formula  functional  remark  result
ZnO(10-10) [P63mc] on top of HfZrO4(101) [P-1] [baddeleyite (-101)]  r2SCAN+rVV10  -  work of separation (WoS) 1.82 J m⁻²; closest atomic contact across the interface 2.00 Å; interfacial dipole -0.420 eV
Pmmn RuB2(001) on P212121 BaGeO3(001)  r2SCAN+rVV10  this method failed a lab check: work of separation  work of separation (WoS) 1.74 J m⁻²
Zr3O(10-11) [R-3c] on top of Nb(110) [Im-3m]  r2SCAN+rVV10  -  work of separation (WoS) 3.23 J m⁻²; closest atomic contact across the interface 2.39 Å; V_CPD -1.46 eV
MoP(10-10) [P-6m2] on top of Ca3GeO(121) [Imma]  r2SCAN+rVV10  this method failed a lab check: work of separation  work of separation (WoS) 1.55 J m⁻²
MoP2(010) [Cmc21] on top of Ca2SiO4(110) [Pnma]  r2SCAN+rVV10  this method failed a lab check: work of separation  work of separation (WoS) 0.298 J m⁻²
P42/mnm Ti2N(110) on C2/c Pd5B2(100)  r2SCAN+rVV10  -  work of separation (WoS) 4.74 J m⁻²; closest atomic contact across the interface 2.49 Å; V_CPD -0.739 eV
TiGe2(111) [Fddd] on top of NaN3(11-20) [R-3m]  r2SCAN+rVV10  this method failed a lab check: work of separation  work of separation (WoS) 0.316 J m⁻²
Sn(110) [I41/amd] on top of Co(0001) [P63/mmc], coincidence cell 2  r2SCAN+rVV10  -  work of separation (WoS) 2.46 J m⁻²; closest atomic contact across the interface 2.55 Å; V_CPD -0.505 eV